[r2SCAN+rVV10] Eu2Cs3Cl9 in P-3m1, #164: other spins edge below the valence band top = 0.27 eV, other spins edge above the conduction band bottom = 4.04 eV